Calculated properties

We ran r²SCAN+rVV10 with HSE06 band edges on Pnma TiSi(001) on P63/m Si3N4(0001) (remark: this method failed a lab check: a barrier's change between two metals on one substrate) and found that its n-type Schottky barrier height is 3.37 eV and its p-type Schottky barrier height is 2.42 eV.

We ran r²SCAN+rVV10 with HSE06 band edges on Imm2 Cu2GeTe3(010) on I4/mmm Ba3In2O6(001) (remark: this method failed a lab check: a barrier's change between two metals on one substrate) and found that its n-type Schottky barrier height is 0.667 eV and its p-type Schottky barrier height is 1.45 eV.

We ran r²SCAN+rVV10 with HSE06 band edges on Fm-3m Ca(100) on P4/nmm LaCuOS(102) (remark: this method failed a lab check: a barrier's change between two metals on one substrate) and found that its n-type Schottky barrier height is 0.586 eV and its p-type Schottky barrier height is 2.27 eV.

We ran r²SCAN+rVV10 with HSE06 band edges on the hexagonal strontium(10-10)/thortveitite-type lutetium pyrosilicate (110) interface (remark: this method failed a lab check: a barrier's change between two metals on one substrate) and found that its n-type Schottky barrier height is 1.06 eV and its p-type Schottky barrier height is 5.66 eV.

We ran r²SCAN+rVV10 with HSE06 band edges on Fm-3m Cu(111) on I-42d CuAlS2(101), fit 2 (remark: this method failed a lab check: a barrier's change between two metals on one substrate) and found that its n-type Schottky barrier height is 1.69 eV and its p-type Schottky barrier height is 1.45 eV.

When the hafnium disilicide/silicon(111) interface, with segregated Se is calculated with r²SCAN with HSE06 band edges (remark: this method failed its lab check), the n-type Schottky barrier height is 0.37 eV and the p-type Schottky barrier height is 0.75 eV.

We ran r²SCAN+rVV10 with HSE06 band edges on the hexagonal tantalum disulfide (0001)/rhombohedral zinc hexafluorostannate (01-12) interface (remark: this method failed a lab check: a barrier's change between two metals on one substrate) and found that its n-type Schottky barrier height is 0.456 eV and its p-type Schottky barrier height is 5.87 eV.